Formula, Space group, Functional, Result
NaLiZnS2, P3m1, LDA+U, volume of the conventional unit cell (Z = 1) 84.01 Å³
Sb2SiZn, "P3m1, #156", PBE, volume of the conventional unit cell (Z = 1) 114.5 Å³; volume per atom 28.63 Å³
rhombohedral BaTiO3, R3m, PBEsol, volume of the conventional unit cell (hexagonal axes) 191.9 Å³; number of atoms in the cell 15
Bi2OS2, "P4/nmm, #129", rev-vdW-DF2, volume of the conventional unit cell (10 atoms) 220.2 Å³
BaMgSi, P63/mmc, PBEsol, volume of the conventional unit cell 174.3 Å³; number of formula units Z 2
Au2O5PtZr, "C2, #5", r2SCAN, volume of the conventional unit cell (Z = 4) 532.4 Å³
AuMg2Sr, "Cmcm, #63", HSEsol, volume of the conventional unit cell (16 atoms) 411.1 Å³
Li2ScAlO4, I-42m, PBEsol, volume of the conventional unit cell (Z = 2) 174.5 Å³